Computed values

Compound; Symmetry; Method; Result
ZrHfInTlO6; Cm; MACE-MPA-0 (machine-learned potential); conventional cell volume (20 atoms) 417.0 Å³
YCuO3; P63/mmc; r²SCAN; "conventional cell volume 122.1 Å³; number of atoms in the cell 10"
HgZn3S2Se2; P3m1; MACE-MPA-0 (machine-learned potential); "conventional cell volume 189.1 Å³; number of atoms in the cell 8"
ZrB12; Fm-3m; PET-OMAD-S (machine-learned potential); "conventional cell volume 399.7 Å³; number of atoms in the cell 52; volume per atom 7.687 Å³"